Simulation summary

[r²SCAN] CdMgP4Sn2 in I-4: unit cell volume = 404.0 Å³, number of formula units Z = 2, volume per atom = 25.25 Å³